{"compound": "C12H26Br2N2O2", "space_group": "#2", "method": "r2SCAN+rVV10", "electrons per atom (filled shells, N 2p)": 3.5, "band centre from the valence band top (filled shells, N 2p) [eV]": -7.43, "electrons per atom (filled shells, Br 4p)": 5.7, "band centre from the valence band top (filled shells, Br 4p) [eV]": -0.30}
{"compound": "C12H9Cl2CuN3S", "space_group": "#9", "method": "r2SCAN+rVV10", "electrons per atom (filled shells, Cu 3d)": 9.3, "band centre from the valence band top (filled shells, Cu 3d) [eV]": -2.89, "electrons per atom (filled shells, C 2p)": 2.6, "band centre from the valence band top (filled shells, C 2p) [eV]": -5.83, "electrons per atom (filled shells, N 2p)": 3.4, "band centre from the valence band top (filled shells, N 2p) [eV]": -6.02}
{"compound": "BeCdSn2As4", "space_group": "#121", "method": "r2SCAN+rVV10", "electrons per atom (filled shells, Cd 4d)": 10, "band centre from the valence band top (filled shells, Cd 4d) [eV]": -8.45, "electrons per atom (filled shells, Sn 5s)": 1.3, "band centre from the valence band top (filled shells, Sn 5s) [eV]": -7.89, "electrons per atom (filled shells, Sn 5p)": 2.2, "electrons per atom (filled shells, As 4s)": 1.5}
{"compound": "BaPt4Al6", "space_group": "#187", "method": "r2SCAN", "electrons per atom (filled shells, Ba 5p)": 5.9, "band centre from the Fermi level (filled shells, Ba 5p) [eV]": -12.95, "electrons per atom (filled shells, Pt 5d)": 9.1, "band centre from the Fermi level (filled shells, Pt 5d) [eV]": -3.95, "electrons per atom (filled shells, Al 3p)": 2.2, "band centre from the Fermi level (filled shells, Al 3p) [eV]": -3.89}
{"compound": "Co3Rh2Ga8", "space_group": "#65", "method": "r2SCAN", "electrons per atom (filled shells, Ga 4p)": 2.1, "band centre from the Fermi level (filled shells, Ga 4p) [eV]": -3.88}
{"compound": "RuIrGa2", "space_group": "#123", "method": "r2SCAN", "electrons per atom (filled shells, Ga 4p)": 2.1, "band centre from the Fermi level (filled shells, Ga 4p) [eV]": -4.57}
{"compound": "LiPbGaF6", "space_group": "#149", "method": "r2SCAN", "electrons per atom (filled shells, Ga 4p)": 0.6, "band centre from the valence band top (filled shells, Ga 4p) [eV]": -4.09, "electrons per atom (filled shells, F 2p)": 5.6, "band centre from the valence band top (filled shells, F 2p) [eV]": -2.74}
{"compound": "NiNpMoO6", "space_group": "P-31c", "method": "r2SCAN+U", "electrons per atom (filled shells, Ni 3d)": 8.2, "band centre from the valence band top (filled shells, Ni 3d) [eV]": -3.60, "electrons per atom (filled shells, Np 6d)": 1.6, "band centre from the valence band top (filled shells, Np 6d) [eV]": -4.98, "electrons per atom (filled shells, Np 5f)": 3.6, "band centre from the valence band top (filled shells, Np 5f) [eV]": -2.54}
{"compound": "PdGeSe", "space_group": "#29", "method": "r2SCAN", "electrons per atom (filled shells, Pd 4d)": 9.0, "band centre from the Fermi level (filled shells, Pd 4d) [eV]": -3.61, "electrons per atom (filled shells, Ge 4s)": 1.5, "band centre from the Fermi level (filled shells, Ge 4s) [eV]": -8.20, "electrons per atom (filled shells, Ge 4p)": 2.4, "band centre from the Fermi level (filled shells, Ge 4p) [eV]": -3.25}
{"compound": "Ba5Bi2O2", "space_group": "P4/mmm", "method": "r2SCAN+rVV10", "electrons per atom (filled shells, Ba 5p)": 5.9, "band centre from the valence band top (filled shells, Ba 5p) [eV]": -13.32, "electrons per atom (filled shells, Bi 6s)": 1.8, "band centre from the valence band top (filled shells, Bi 6s) [eV]": -9.54, "electrons per atom (filled shells, Bi 6p)": 4.8, "band centre from the valence band top (filled shells, Bi 6p) [eV]": -1.05}
{"compound": "LaRhCuGa2", "space_group": "I-4m2", "method": "r2SCAN", "electrons per atom (filled shells, Cu 3d)": 9.7, "band centre from the Fermi level (filled shells, Cu 3d) [eV]": -3.33, "electrons per atom (filled shells, Ga 4s)": 1.2, "band centre from the Fermi level (filled shells, Ga 4s) [eV]": -6.87, "electrons per atom (filled shells, Ga 4p)": 2.2, "band centre from the Fermi level (filled shells, Ga 4p) [eV]": -2.68}
{"compound": "KSbS2", "space_group": "#15", "method": "r2SCAN+rVV10", "electrons per atom (filled shells, K 3p)": 6.0, "band centre from the valence band top (filled shells, K 3p) [eV]": -13.13, "electrons per atom (filled shells, Sb 5s)": 1.8, "band centre from the valence band top (filled shells, Sb 5s) [eV]": -8.34, "electrons per atom (filled shells, Sb 5p)": 2.5, "electrons per atom (filled shells, S 3p)": 4.8}
{"compound": "HfCoRhZn", "space_group": "F-43m", "method": "r2SCAN", "electrons per atom (filled shells, Zn 3d)": 9.9, "band centre from the Fermi level (filled shells, Zn 3d) [eV]": -7.04}
{"compound": "HfZrSnN", "space_group": "#187", "method": "r2SCAN", "electrons per atom (filled shells, Hf 5d)": 2.8, "band centre from the Fermi level (filled shells, Hf 5d) [eV]": -3.48, "electrons per atom (filled shells, Zr 4d)": 2.9, "band centre from the Fermi level (filled shells, Zr 4d) [eV]": -2.93, "electrons per atom (filled shells, Sn 5s)": 1.4, "band centre from the Fermi level (filled shells, Sn 5s) [eV]": -8.07}
{"compound": "Ba3YMg4", "space_group": "#123", "method": "r2SCAN", "electrons per atom (filled shells, Ba 5p)": 6.0, "band centre from the Fermi level (filled shells, Ba 5p) [eV]": -14.19, "electrons per atom (filled shells, Y 4d)": 2.5, "band centre from the Fermi level (filled shells, Y 4d) [eV]": -0.98}
{"compound": "pyrochlore Pb2Rh2O7", "method": "r2SCAN", "electrons per atom (filled shells, Pb 6s)": 1.3, "band centre from the valence band top (filled shells, Pb 6s) [eV]": -6.77, "electrons per atom (filled shells, Pb 6p)": 0.9, "band centre from the valence band top (filled shells, Pb 6p) [eV]": -4.29, "electrons per atom (filled shells, Rh 4d)": 7.0, "band centre from the valence band top (filled shells, Rh 4d) [eV]": -2.67}
{"compound": "WCrAl", "space_group": "P3m1", "method": "r2SCAN", "electrons per atom (filled shells, W 5d)": 5.1, "band centre from the Fermi level (filled shells, W 5d) [eV]": -2.85, "electrons per atom (filled shells, Cr 3d)": 5.1, "band centre from the Fermi level (filled shells, Cr 3d) [eV]": -2.38, "electrons per atom (filled shells, Al 3p)": 2.3, "band centre from the Fermi level (filled shells, Al 3p) [eV]": -4.05}
{"compound": "EuIr3Ge7", "space_group": "#167", "method": "r2SCAN", "electrons per atom (filled shells, Ge 4s)": 1.4, "band centre from the Fermi level (filled shells, Ge 4s) [eV]": -8.72, "electrons per atom (filled shells, Ge 4p)": 2.6, "band centre from the Fermi level (filled shells, Ge 4p) [eV]": -4.11}
{"compound": "Y3MnGa3", "space_group": "#12", "method": "r2SCAN", "electrons per atom (filled shells, Ga 4p)": 2.6, "band centre from the Fermi level (filled shells, Ga 4p) [eV]": -1.81}
{"compound": "Sm3RuO7", "space_group": "#38", "method": "r2SCAN", "electrons per atom (filled shells, Sm 5d)": 1.2, "band centre from the valence band top (filled shells, Sm 5d) [eV]": -2.70, "electrons per atom (filled shells, Ru 4d)": 5.5, "band centre from the valence band top (filled shells, Ru 4d) [eV]": -4.08, "electrons per atom (filled shells, O 2p)": 4.9, "band centre from the valence band top (filled shells, O 2p) [eV]": -2.35}
{"compound": "ZrCr3Ge2", "space_group": "#194", "method": "r2SCAN", "electrons per atom (filled shells, Zr 4d)": 3.1, "band centre from the Fermi level (filled shells, Zr 4d) [eV]": -2.60, "electrons per atom (filled shells, Cr 3d)": 5.1, "band centre from the Fermi level (filled shells, Cr 3d) [eV]": -2.48, "electrons per atom (filled shells, Ge 4s)": 1.4, "band centre from the Fermi level (filled shells, Ge 4s) [eV]": -9.68}
{"compound": "Rb4PbCu3F12", "space_group": "#229", "method": "r2SCAN+U", "electrons per atom (filled shells, Cu 3d)": 9.1, "band centre from the valence band top (filled shells, Cu 3d) [eV]": -3.60, "electrons per atom (filled shells, F 2p)": 5.7, "band centre from the valence band top (filled shells, F 2p) [eV]": -3.35}
{"compound": "CaZn2BiSb", "space_group": "#156", "method": "r2SCAN+rVV10", "electrons per atom (filled shells, Sb 5s)": 1.8, "band centre from the Fermi level (filled shells, Sb 5s) [eV]": -9.97, "electrons per atom (filled shells, Sb 5p)": 4.7, "band centre from the Fermi level (filled shells, Sb 5p) [eV]": -3.03}
{"compound": "Sr2LaOsO6", "space_group": "#14", "method": "r2SCAN", "electrons per atom (filled shells, O 2p)": 5.0, "band centre from the valence band top (filled shells, O 2p) [eV]": -3.24}
{"compound": "Pu3Br3F5", "space_group": "#189", "method": "r2SCAN+U", "electrons per atom (filled shells, Pu 6d)": 0.9, "band centre from the Fermi level (filled shells, Pu 6d) [eV]": -6.52, "electrons per atom (filled shells, Pu 5f)": 5.5, "band centre from the Fermi level (filled shells, Pu 5f) [eV]": -1.77, "electrons per atom (filled shells, Br 4p)": 5.3, "band centre from the Fermi level (filled shells, Br 4p) [eV]": -4.21}
{"compound": "CaYZn3", "space_group": "Cmcm", "method": "r2SCAN", "electrons per atom (filled shells, Y 4d)": 2.6, "band centre from the Fermi level (filled shells, Y 4d) [eV]": -1.81, "electrons per atom (filled shells, Zn 3d)": 10, "band centre from the Fermi level (filled shells, Zn 3d) [eV]": -7.23}
{"compound": "lanthanum orthochromite", "space_group": "#167", "method": "r2SCAN+U", "electrons per atom (filled shells, O 2p)": 4.9, "band centre from the valence band top (filled shells, O 2p) [eV]": -3.21}
{"compound": "Mg14MnFeO16", "space_group": "#47", "method": "r2SCAN+U", "electrons per atom (filled shells, Mn 3d)": 5.2, "band centre from the valence band top (filled shells, Mn 3d) [eV]": -2.86, "electrons per atom (filled shells, Fe 3d)": 6.2, "band centre from the valence band top (filled shells, Fe 3d) [eV]": -3.33, "electrons per atom (filled shells, O 2p)": 5.5, "band centre from the valence band top (filled shells, O 2p) [eV]": -4.16}
{"compound": "Sc3Co7Al2", "space_group": "#166", "method": "r2SCAN", "electrons per atom (filled shells, Sc 3d)": 1.9, "band centre from the Fermi level (filled shells, Sc 3d) [eV]": -2.10, "electrons per atom (filled shells, Co 3d)": 7.8, "band centre from the Fermi level (filled shells, Co 3d) [eV]": -2.43, "electrons per atom (filled shells, Al 3p)": 2.5, "band centre from the Fermi level (filled shells, Al 3p) [eV]": -3.61}
{"compound": "La8Ti", "space_group": "#139", "method": "r2SCAN", "electrons per atom (filled shells, La 5d)": 2.3, "band centre from the Fermi level (filled shells, La 5d) [eV]": -1.02, "electrons per atom (filled shells, La 4f)": 0.1, "band centre from the Fermi level (filled shells, La 4f) [eV]": -0.65, "electrons per atom (filled shells, Ti 3d)": 2.6, "band centre from the Fermi level (filled shells, Ti 3d) [eV]": -0.87}
{"compound": "NaAc2NbO6", "space_group": "#14", "method": "r2SCAN", "electrons per atom (filled shells, O 2p)": 4.8, "band centre from the valence band top (filled shells, O 2p) [eV]": -1.55}
{"compound": "IrPdZnAl", "space_group": "#99", "method": "r2SCAN", "electrons per atom (filled shells, Ir 5d)": 8.3, "band centre from the Fermi level (filled shells, Ir 5d) [eV]": -3.36, "electrons per atom (filled shells, Pd 4d)": 9.4, "band centre from the Fermi level (filled shells, Pd 4d) [eV]": -3.93, "electrons per atom (filled shells, Zn 3d)": 10, "band centre from the Fermi level (filled shells, Zn 3d) [eV]": -7.62}